{"formula": "AlTi4Hf", "sg": "Cmmm, No. 65", "xc": "DFT-r2SCAN", "mean Bader basin volume (Hf) [Å³]": 21.6, "mean Bader basin volume (Ti) [Å³]": 15.5, "mean Bader basin volume (Al) [Å³]": 22.0}
{"formula": "HfSnSi2O7", "sg": "C2", "xc": "DFT-r2SCAN", "remark": "signs depend on the cell's orientation", "Pockels coefficient (r52) [pm/V]": -0.62, "Pockels coefficient (r63) [pm/V]": 0.57}
{"formula": "GaMnCu2Se4", "sg": "I-4, No. 82", "xc": "DFT-r2SCAN", "plasma frequency [eV]": 2.31, "rms Fermi velocity [×10⁵ m/s]": 3.32, "resistivity times mean free path [×10⁻¹⁶ Ω m²]": 35.0, "spin polarisation of current [%]": 100}
{"formula": "InGaAs2(100) [zincblende (110)]/AlSb(100) heterointerface", "xc": "r2SCAN+rVV10 with HSE06 band edges", "valence offset (film less substrate) [eV]": -0.216, "conduction offset (film less substrate) [eV]": -1.21}